DFT results

silicon dicarbodiimide in Pn3̄m, no. 224, electron self-trapping by DFT-r2SCAN (remark: The perfect crystal gains by a distortion that a defect or a carrier set off in another calculation, so it is probably unstable at 0 K, and these numbers are for the undistorted form) => trapping energy 1.39 eV, level below conduction band 3.72 eV, distortion energy 2.25 eV, hopping barrier 1.05 eV
C₆H₄Ag₂N₈ in Pna2₁, no. 33, electron self-trapping by r²SCAN+rVV10 (remark: the carrier may be free) => trapping energy 0.22 eV, level below conduction band 0.56 eV, distortion energy 0.34 eV
HfMo2O8 in P-31c, self-trapped hole by r²SCAN+rVV10 => trapping energy 0.95 eV, level above valence band 2.38 eV, distortion energy 1.43 eV
MgTi₂O₂(PO₄)₂ in P2₁/c, no. 14, self-localized hole by DFT-r2SCAN => trapping energy 0.94 eV, level above valence band 2.41 eV, distortion energy 1.47 eV, hopping barrier 0.49 eV
Ba₄TiSb₄ in P4₂/nmc, no. 137, electron self-trapping by r²SCAN+rVV10 (remark: no self-trapped carrier was found) => trapping energy 0.00 eV
Al2GeSe in I-42d, self-trapped hole by DFT-r2SCAN (remark: no self-trapped carrier was found) => trapping energy 0.00 eV
aluminum arsenide, electron self-trapping by DFT-r2SCAN (remark: no self-trapped carrier was found) => trapping energy 0.00 eV
RbBS₃ in P2₁/c, no. 14, electron self-trapping by DFT-r2SCAN => trapping energy 1.38 eV, level below conduction band 2.73 eV, distortion energy 1.35 eV, hopping barrier 0.62 eV
KSnPS₄ in P2₁/c, no. 14, self-localized hole by DFT-r2SCAN => trapping energy 0.36 eV, level above valence band 1.16 eV, distortion energy 0.80 eV, hopping barrier 0.23 eV
barium antimonate in P3̄1m, no. 162, electron self-trapping by DFT-r2SCAN (remark: no self-trapped carrier was found) => trapping energy 0.00 eV
Ba₂GeS₄ in Pnma, no. 62, self-localized hole by r²SCAN+rVV10 (remark: The perfect crystal gains by a distortion that a defect or a carrier set off in another calculation, so it is probably unstable at 0 K, and these numbers are for the undistorted form) => trapping energy 0.38 eV, level above valence band 1.10 eV, distortion energy 0.72 eV
Ge2SeS in P21/m, self-trapped hole by r²SCAN+rVV10 (remark: no self-trapped carrier was found) => trapping energy 0.00 eV